DFT results

K6Na14MgTl18 (Pm-3) was studied in r2SCAN, where its energy above the hull (EAH) equals 0.0 meV/atom, its crystal binding energy relative to isolated atoms equals 1.73 eV/atom, its density equals 5.93 g cm⁻³ and its SOC-corrected formation energy equals -0.245 eV/atom.
Within r²SCAN+rVV10, PtSnS$_{4}$ (No. 12) is found to have a bulk modulus divided by modulus of rigidity of 1.54, a longitudinal speed of sound of 3.80 km/s, a transverse sound velocity of 2.24 km/s, a v$_{m}$ of 2.48 km/s, a T$_{D}$ of 268 K and a theoretical minimum κ$_{L}$ of 0.61 W/(m K).
ZrOsIrAl (No. 216) was studied in PET-OMAD-S+D3(BJ) (machine-learned potential), where its lowest Γ-point phonon frequency excluding acoustic modes (imaginary reported as negative) equals 176.6 cm⁻¹, its average lattice thermal conductivity at 300 K equals 23.00 W/(m K) and its orientation-averaged phonon thermal conductivity at 300 K for isotopically pure material equals 23.86 W/(m K).
Pb$_{3}$HgSTe$_{3}$ (No. 160) was studied in mTASK, where its directionally averaged hole effective mass (harmonic mean) equals 0.571 m₀.
LaPt$_{2}$GaGe (No. 107) was studied in OFR2, where its formation energy per atom equals -0.9 eV/atom.
The (001) surface plane of ordered ZnGe$_{0.5}$Si$_{0.5}$As$_{2}$ (No. 82) (terminated by a half-occupied layer of As, with ZnGe beneath, from the bulk band edges) was studied in r2SCAN, where its surface electron affinity χ equals 4.2 eV.
Within r²SCAN with HSE06 band edges, a vacancy on the Pb sublattice in Li$_{8}$PbO$_{6}$ (No. 148) (remark: further charges may be stable) is found to have a N$_{unpaired}$ (q = -2) of 2, a N$_{unpaired}$ (q = -3) of 1 and a N$_{unpaired}$ (q = -4) of 0.00.
K2LiAgF6 (Fm-3m) was studied in r²SCAN shifted to the HSE06 gap, where its energy at which direct absorption first reaches 10 per micrometre equals 3.06 eV, its direct absorption coefficient at 589 nm equals 0.00 per μm and its ideal solar conversion efficiency of a 0.5 micron thick PV cell without phonon-assisted absorption equals 5.0 %.
ScZr$_{2}$Cu$_{2}$ (No. 127) was studied in r2SCAN, where its orbital-resolved DOS at E$_{F}$ for Sc 3d (eV⁻¹ per Sc atom) equals 1.05, its orbital-resolved DOS at E$_{F}$ for Zr 4d (eV⁻¹ per Zr atom) equals 1.48 and its orbital-resolved DOS at E$_{F}$ for Cu 3d (eV⁻¹ per Cu atom) equals 0.19.
Within HSE06 with spin–orbit coupling, electrons in Mg2Zn3SeS4 (I-4m2) is found to have a S at carrier concentration 1e+18 cm⁻³ and T = 900 K of -443 μV/K, a S at carrier concentration 1e+19 cm⁻³ and T = 900 K of -250 μV/K and a S at carrier concentration 1e+20 cm⁻³ and T = 900 K of -93 μV/K.
Within r2SCAN, CoIr6Ga5 (Immm) is found to have an average net Bader charge per Co atom of 0.57 e, an average net Bader charge per Ir atom of -0.85 e and an average net Bader charge per Ga atom of 0.90 e.
Ag$_{4}$CdGe$_{2}$S$_{7}$ (No. 9) was studied in HSE06, where its ε$_{∞}$ equals 5.96, its refractive index equals 2.44, its n$_{max}$ − n$_{min}$ equals 0.081, its below-gap reflectance equals 0.175 and its electronic polarisability equals 47.2 Å³ per formula unit.
CsMo$_{3}$I$_{3}$Cl$_{4}$ (No. 163) was studied in r²SCAN with spin–orbit coupling, where its magnitude of the valence-band spin splitting equals 0.00 meV, its valence-band spin-splitting coefficient α equals 0.00 eV Å, its spin-splitting energy ΔE (CB) equals 0.00 meV and its conduction band spin splitting parameter α$_{c}$ equals 0.00 eV Å.
CdCuZn$_{2}$ (No. 123) was studied in PBEsol, where its mean atomic volume equals 15 Å^3/atom.
Within r2SCAN, PdPtS2 (Pmmm) is found to have a density of 8.08 g cm⁻³, an energy relative to the most stable decomposition products of 3 meV/atom and a crystal binding energy relative to isolated atoms of 4.43 eV/atom.
VSi$_{7}$C$_{8}$ (No. 156) was studied in LDA, where its total magnetic moment per atom equals 0.0 μB/atom.